First-principles data

r2SCAN run on FeMo2S4 (C2/c) finished: E_f = -0.77 eV/atom
r2SCAN run on SrTa2O6 (strontium metatantalate) (P4/mmm, no. 123) finished: E_f = -3.27 eV/atom
r2SCAN run on RuTeSe (P213) finished: E_f = -0.45 eV/atom
PET-OMat-S+D3(BJ) (machine-learned potential) run on InCd2KSe2S2 (Fmm2, no. 42) finished: E_f = -0.72 eV/atom
r2SCAN run on CaAg4In6 (I-42m) finished: E_f = -0.11 eV/atom
PET-OMat-S (machine-learned potential) run on Ru2BaGeP (I4mm, no. 107) finished: E_f = -0.67 eV/atom
r2SCAN run on InCuPd2 (I4/mmm, no. 139) finished: E_f = -0.44 eV/atom
r2SCAN run on Zn3Sc2Si (Fmmm, no. 69) finished: E_f = -0.51 eV/atom
r2SCAN run on C4H7BrINSe2 (Cc, no. 9) finished: E_f = -0.13 eV/atom
r2SCAN run on La5Mg4Cu (P4/mmm) finished: E_f = -0.11 eV/atom
r2SCAN run on ZnPdIrSc (F-43m, no. 216) finished: E_f = -0.76 eV/atom
WC run on CuAg4Ba2Ge3 (P-4m2, no. 115) (remark: doubtful: it includes the strain energy of another functional's geometry) finished: E_f = -0.26 eV/atom
r2SCAN run on Mg2Ir5GeB2 (P4/mbm) finished: E_f = -0.55 eV/atom
r2SCAN run on Zn2Ca4N (I4_1/amd, no. 141) finished: E_f = -0.48 eV/atom
r²SCAN+rVV10 run on Ga3B5N6Sb2 (Pm) finished: E_f = -0.09 eV/atom
r2SCAN run on ZnCuNb (P2_1/m, no. 11) finished: E_f = -0.02 eV/atom